Calculated properties

When NiTaO3 (space group P-1) is calculated with r2SCAN+U, the bulk elastic modulus is 195 GPa. When AuIrF6 (space group P-1) is calculated with r2SCAN meta-GGA, the hole mass along an axis tilted 2° from [101] is 1.2 m_e, the hole effective mass mh* at 13° from the b* axis is 9.6 m_e and the hole mass along an axis tilted 13° from [10−1] is 33 m_e. When Sr2Cu(PO4)2 (space group C2/m) is calculated with r2SCAN+U, the bulk elastic modulus is 74 GPa. We ran r2SCAN+U on PbMnO(BO3) (space group Pnma) (at 300 K) and found that its lattice contribution to the thermal conductivity along a within one grain of size 100 nm is 1.4 W m-1 K-1, its intragranular κ_lat along the b axis (grain size 100 nm) is 2.6 W m-1 K-1 and its lattice thermal conductivity κL of an individual 100 nm crystallite along the c axis is 2.0 W m-1 K-1. We ran DFT (PBEsol) on HfMnRhFe (space group F-43m) (remark: doubtful: the cell is unstable against strain in DFT) and found that its bulk elastic modulus is 193 GPa. We ran r2SCAN+rVV10 on the CaCN2(01-12) (R-3m)/Ba2SnO4(001) (I4/mmm) interface and found that its interfacial work of separation is 0.53 J m-2, its smallest cross-interface atomic separation is 2.45 Å and its interface dipole potential is 1.01 eV. We ran r2SCAN meta-GGA on ordered SnGe1.5Si0.5N4 (space group R3m) and found that its lowest optical phonon frequency at Γ (imaginary shown as negative) is 121.4 cm^-1, its mean κ_lat (T = 300 K) is 13.76 W m-1 K-1, its lattice thermal conductivity perpendicular to the c axis at room temperature is 13.59 W m-1 K-1 and its average lattice thermal conductivity of the isotopically pure crystal at room temperature is 14.13 W m-1 K-1. When LaYC4 (space group C2/m) is calculated with r2SCAN meta-GGA, the CIE L* is 89, the color coordinate a* is -5, the b* coordinate in CIELAB colour space is 47 and the colour coordinate C* (CIELAB) is 47. We ran r2SCAN+U on Ruddlesden-Popper Sr3Fe2O6 (space group I4/mmm) (at 300 K) and found that its lattice contribution to the thermal conductivity along a within one grain of size 100 nm is 4.4 W m-1 K-1, its intragranular κ_lat along the b axis (grain size 100 nm) is 4.4 W m-1 K-1 and its lattice thermal conductivity κL of an individual 100 nm crystallite along the c axis is 2.8 W m-1 K-1. We ran r2SCAN meta-GGA on Zr2Pt2SnGe (space group Pm) and found that its E_hull is 14 meV/atom, its cohesion energy is 6.10 eV/atom, its density ρ is 10.26 g/cm³ and its SOC-corrected formation energy is -1.120 eV/atom. When NiPdTeO6 (space group P4_2nm) is calculated with r2SCAN+U, the G-modulus is 75.7 GPa, the tensile modulus is 202 GPa, the Poisson's coefficient ν is 0.33, the density ρ is 6.69 g/cm³, the bulk modulus B is 199 GPa and the universal anisotropy factor AU is 7.4. We ran PBE0 on MgGeAs2 (space group I-42d) and found that its theoretical max. energy gap near EF is 2.064 eV and its theoretical HOMO-LUMO gap is 2.064 eV. We ran HSE06 hybrid DFT on Sr3SSe2 (space group Immm) and found that its theoretical band gap Eg is 3.2 eV. When ordered BeSe0.25Te0.75 (space group P-4m2) (at 6 GPa) is calculated with PET-OMAD-S (machine-learned potential), the lowest optical phonon frequency at Γ (imaginary shown as negative) is 75.38 cm^-1, the mean κ_lat (T = 300 K) is 61.56 W m-1 K-1, the lattice thermal conductivity perpendicular to the c axis at room temperature is 66.49 W m-1 K-1, the κL,c(300 K) is 51.69 W m-1 K-1 and the average lattice thermal conductivity of the isotopically pure crystal at room temperature is 84.28 W m-1 K-1. When Nb6FeRu (space group I4/mmm) is calculated with r2SCAN meta-GGA, the ⟨V_Bader⟩(Nb) is 16.4 Å³, the ⟨V_Bader⟩(Fe) is 15.0 Å³ and the ⟨V_Bader⟩(Ru) is 20.2 Å³. When the Ga-Ga pair (Ga_{Ge}–Ga_{Ge}) in rutile germania (space group P4_2/mnm) is calculated with HSE06 hybrid DFT, the (0/1-) defect level above the top of the valence band is 0.29 eV, the (0/1-) defect level below the bottom of the conduction band is 3.45 eV, the (1-/2-) defect level above the top of the valence band is 0.79 eV and the (1-/2-) defect level below the bottom of the conduction band is 2.95 eV. We ran r2SCAN meta-GGA on Tb2Fe3Si5 (space group P4/mnc) and found that its bulk elastic modulus is 140 GPa. When Ru2Zn3Sn2 (space group Pnma) is calculated with r2SCAN meta-GGA, the wavelength of the dip in reflectivity is 620 nm and the R_min at the reflectivity dip is 42 %. When ScSiCN (space group P6_3mc) is calculated with r2SCAN meta-GGA, the G-modulus is 137 GPa and the tensile modulus is 334 GPa. We ran GFN1-xTB (tight binding) on CGe2Si5 (space group I-42m) (+2.25% shear strain between [110] and [001]) (remark: without LO-TO splitting) and found that its ω_max(Γ) is 525 cm^-1. When Rh5GeSi2 (space group Pbam) is calculated with r2SCAN meta-GGA, the ΔEf is -0.7 eV/atom. We ran HSE06 hybrid DFT on MnPd2F8 (space group C2/c) and found that its largest unsigned sphere-projected magnetic moment among manganese sites is 3.26 Bohr magnetons and its largest unsigned sphere-projected magnetic moment among palladium sites is 0.37 Bohr magnetons. We ran r2SCAN meta-GGA on Zr6CuAg (space group I4/mmm) and found that its average volume per atom is 21 Å^3/atom. We ran r2SCAN meta-GGA on Ni3PdCu (space group C2/m) and found that its magnitude of the Cu quadrupole coupling constant is 2.86 MHz and its maximum copper nuclear quadrupole resonance (NQR) frequency is 1.53 MHz.